Calculations on Cr2Hf2C3 in C2/m, No. 12 with DFT-r2SCAN yield a convex hull distance ΔE_hull of 56 meV atom⁻¹, an atomisation energy per atom of 6.64 eV per atom, a density of states at the Fermi energy of 0.35 per eV per atom, a bare Sommerfeld coefficient of 5.81 mJ/(mol K²), a mass per unit volume of 10 g/cm³ and a ΔEf with SOC of -0.566 eV per atom.
With r2SCAN+U, we obtain for Ba2CrTaO6 in P63/mmc a 50 K vibrational entropy of 16 J/(mol K), a 100 K vibrational entropy of 59 J/(mol K), a 200 K vibrational entropy of 148 J/(mol K), a 298 K vibrational entropy of 220 J/(mol K), a 600 K vibrational entropy of 374 J/(mol K) and a 1000 K vibrational entropy of 496 J/(mol K).
Calculations on Ba3CoC3N3 in P63/m, No. 176 with DFT-r2SCAN yield a 50 K vibrational entropy of 36 J/(mol K), a 100 K vibrational entropy of 97 J/(mol K), a 200 K vibrational entropy of 192 J/(mol K), a 298 K vibrational entropy of 261 J/(mol K), a 600 K vibrational entropy of 404 J/(mol K) and a 1000 K vibrational entropy of 521 J/(mol K).
With PET-OMat, harmonic, on a structure that the potential relaxed and DFT didn't, we obtain for Al2HfNd in R-3m, No. 166 an ω_upper/ω_lower of the lowest phonon gap (MLIP, 1 if none) of 1.17, a ZPE (MLIP) of 30.3 meV atom⁻¹ and a MLIP vibrational entropy S_vib at 298 K of 143.2 J/(mol K).
Calculations on GaMnCrV in F-43m, No. 216 with DFT-r2SCAN yield a convex hull distance ΔE_hull of 10 meV atom⁻¹, an atomisation energy per atom of 3.78 eV per atom, a density of states at the Fermi energy of 0.15 per eV per atom, a bare Sommerfeld coefficient of 1.40 mJ/(mol K²) and a mass per unit volume of 7.27 g/cm³.
Calculations on the (010) surface of NbWMo2 in Immm (9.0 Å film) with PBEsol+DMFT yield a γ of 7.028 mJ/(mol K²).
Calculations on In2Ni15La2 in R-3m, No. 166 with DFT-r2SCAN yield a convex hull distance ΔE_hull of 83 meV atom⁻¹, an atomisation energy per atom of 4.45 eV per atom, a density of states at the Fermi energy of 0.83 per eV per atom, a bare Sommerfeld coefficient of 37.0 mJ/(mol K²) and a mass per unit volume of 8.86 g/cm³.
With DFT-r2SCAN, we obtain for Al2AuMn in P4/mmm, No. 123 a convex hull distance ΔE_hull of 68 meV atom⁻¹, an atomisation energy per atom of 3.81 eV per atom, a density of states at the Fermi energy of 0.34 per eV per atom, a bare Sommerfeld coefficient of 3.24 mJ/(mol K²), a mass per unit volume of 8.50 g/cm³ and a ΔEf with SOC of -0.371 eV per atom.
Calculations on Fe0.55Co0.22Mo0.1B0.13 metallic glass with DFT-r2SCAN (remark: a learned potential made the glass) yield a phonon entropy Sph (T = 300 K) of 3.31 k_B per atom and a zero point energy EZP of 43.5 meV atom⁻¹.
With DFT-r2SCAN, we obtain for InMg4Y5 in P4/mmm, No. 123 a convex hull distance ΔE_hull of 12 meV atom⁻¹, an atomisation energy per atom of 3.21 eV per atom, a density of states at the Fermi energy of 0.86 per eV per atom, a bare Sommerfeld coefficient of 20.3 mJ/(mol K²) and a mass per unit volume of 3.98 g/cm³.
Calculations on Mg5CaSr2 in I4/mmm, No. 139 with DFT-r2SCAN yield a convex hull distance ΔE_hull of 90 meV atom⁻¹, an atomisation energy per atom of 1.80 eV per atom, a density of states at the Fermi energy of 0.78 per eV per atom, a bare Sommerfeld coefficient of 14.64 mJ/(mol K²) and a mass per unit volume of 2.22 g/cm³.
With PBEsol+DMFT, we obtain for NbCaO3 in R3c, No. 161 a γ of 5.915 mJ/(mol K²).
With DFT-r2SCAN, we obtain for Al3Ni2Lu in P6/mmm, No. 191 a convex hull distance ΔE_hull of 2 meV atom⁻¹, an atomisation energy per atom of 4.75 eV per atom, a density of states at the Fermi energy of 0.37 per eV per atom, a bare Sommerfeld coefficient of 5.22 mJ/(mol K²) and a mass per unit volume of 6.78 g/cm³.
With r2SCAN, harmonic, at constant volume, we obtain for SiO2 in R-3c, No. 167 a CV(298 K) from r2SCAN harmonic phonons of 43.8 J/(mol K). As measured, SiO2 (α) has a heat capacity of 44.43 J/(mol K) (298 K).
With DFT-r2SCAN, we obtain for ZnMoHf2 in P4/mmm, No. 123 a convex hull distance ΔE_hull of 6 meV atom⁻¹, an atomisation energy per atom of 5.15 eV per atom, a density of states at the Fermi energy of 0.81 per eV per atom, a bare Sommerfeld coefficient of 7.68 mJ/(mol K²), a mass per unit volume of 11.83 g/cm³ and a ΔEf with SOC of -0.200 eV per atom.
With DFT-PBEsol, we obtain for Ca2SrS3 in P-3m1, No. 164 a constant-pressure heat capacity at 300 K of 141.84 J/(mol K), a standard entropy at 298.15 K of 180.36 J/(mol K), a polarization-averaged long-wavelength refractive index of 2.260 and an extraordinary minus ordinary refractive index of 0.004.
With DFT-r2SCAN, we obtain for Cu2HgSnSe3S in Cm a CV at 50 K of 81.6 J/(mol K), a CV at 100 K of 140.8 J/(mol K), a CV at 200 K of 180.0 J/(mol K), a CV at 298 K of 190.4 J/(mol K), a CV at 600 K of 196.8 J/(mol K) and a CV at 1000 K of 198.4 J/(mol K).
Calculations on YAl2N3 in Cmc21 with DFT-r2SCAN yield a 50 K vibrational entropy of 4.2 J/(mol K), a 100 K vibrational entropy of 16.8 J/(mol K), a 200 K vibrational entropy of 51.6 J/(mol K), a 298 K vibrational entropy of 86.4 J/(mol K), a 600 K vibrational entropy of 169.8 J/(mol K) and a 1000 K vibrational entropy of 241.2 J/(mol K).
With DFT-PBEsol, we obtain for defect chalcopyrite Al2HgTe4 a min. optical phonon freq. at Γ (imag. as negative) of 41.98 cm^-1, an average linear thermal expansion coefficient at 300 K of 8.814 ppm/K, a Grüneisen constant γ at 300 K of 0.649, a constant-pressure heat capacity at 300 K of 165.76 J/(mol K) and a standard entropy at 298.15 K of 294.98 J/(mol K).
Calculations on La4As3P in Cmmm, No. 65 with r2SCAN+rVV10 yield a convex hull distance ΔE_hull of 3 meV atom⁻¹, an atomisation energy per atom of 5.53 eV per atom, a density of states at the Fermi energy of 0.02 per eV per atom, a bare Sommerfeld coefficient of 0.40 mJ/(mol K²) and a mass per unit volume of 5.81 g/cm³.
Calculations on CoHoSi2 in Cmcm, No. 63 with DFT-r2SCAN yield a 50 K vibrational entropy of 9.6 J/(mol K), a 100 K vibrational entropy of 33.2 J/(mol K), a 200 K vibrational entropy of 78.0 J/(mol K), a 298 K vibrational entropy of 111.6 J/(mol K), a 600 K vibrational entropy of 176.8 J/(mol K) and a 1000 K vibrational entropy of 226.8 J/(mol K).
With r2SCAN+U, we obtain for pyrophanite (MnTiO3) in R-3 a 50 K vibrational entropy of 3.5 J/(mol K), a 100 K vibrational entropy of 18.0 J/(mol K), a 200 K vibrational entropy of 55.5 J/(mol K), a 298 K vibrational entropy of 90.0 J/(mol K), a 600 K vibrational entropy of 165.0 J/(mol K) and a 1000 K vibrational entropy of 226.0 J/(mol K). In experiments on it, the standard entropy is 25.3 cal/(mol K) (298 K).
Calculations on Ir2CaSi2 in I4/mmm, No. 139 with r2SCAN, harmonic yield a high-to-low edge ratio of the lowest-lying vibrational band gap at the r2SCAN level (1 if no gap opens) of 1.6, a DFT-r2SCAN zero point energy of 43.8 meV atom⁻¹ and a r2SCAN vibrational entropy at 298 K of 133.5 J/(mol K).
Calculations on PbRaSi2O6 in Cmcm, No. 63 with DFT-r2SCAN yield a CV at 50 K of 51 J/(mol K), a CV at 100 K of 91 J/(mol K), a CV at 200 K of 145 J/(mol K), a CV at 298 K of 177 J/(mol K), a CV at 600 K of 222 J/(mol K) and a CV at 1000 K of 238 J/(mol K).
With DFT-r2SCAN, we obtain for Cu4PtCa2Ge3 in P-4m2, No. 115 a convex hull distance ΔE_hull of 99 meV atom⁻¹, an atomisation energy per atom of 4.11 eV per atom, a density of states at the Fermi energy of 0.36 per eV per atom, a bare Sommerfeld coefficient of 8.6 mJ/(mol K²), a mass per unit volume of 7.24 g/cm³ and a ΔEf with SOC of -0.395 eV per atom.
Calculations on WHfTiC3 in Imm2, No. 44 with PBEsol+DMFT yield a γ of 4.266 mJ/(mol K²).
With DFT-r2SCAN, we obtain for Al5Rh6Sc in Cmmm, No. 65 a convex hull distance ΔE_hull of 5 meV atom⁻¹, an atomisation energy per atom of 5.71 eV per atom, a density of states at the Fermi energy of 0.23 per eV per atom, a bare Sommerfeld coefficient of 6.6 mJ/(mol K²) and a mass per unit volume of 8.04 g/cm³.
Calculations on NiS2 in P63mc, No. 186 with PBEsol+DMFT yield a γ of 3.099 mJ/(mol K²).
Calculations on TiAl3 in Fm-3m with PBEsol+DMFT yield a γ of 12.532 mJ/(mol K²).
Calculations on RuTiSr4O8 in Cmmm, No. 65 with DFT-r2SCAN yield a CV at 50 K of 55 J/(mol K), a CV at 100 K of 141 J/(mol K), a CV at 200 K of 242 J/(mol K), a CV at 298 K of 288 J/(mol K), a CV at 600 K of 330 J/(mol K) and a CV at 1000 K of 343 J/(mol K).
Calculations on rock-salt TiC in Fm-3m (-1% uniaxial strain along [111]) with PBEsol+DMFT yield a γ of 0.700 mJ/(mol K²). Measurements on unstrained TiC (B1 (NaCl type), Fm-3m) find a Sommerfeld coefficient of 0.51 mJ/(mol K²).
With DFT-r2SCAN, we obtain for BaAu2Zn9 in I41/amd a convex hull distance ΔE_hull of 23 meV atom⁻¹, an atomisation energy per atom of 2.13 eV per atom, a density of states at the Fermi energy of 0.32 per eV per atom, a bare Sommerfeld coefficient of 9.1 mJ/(mol K²), a mass per unit volume of 9.00 g/cm³ and a ΔEf with SOC of -0.301 eV per atom.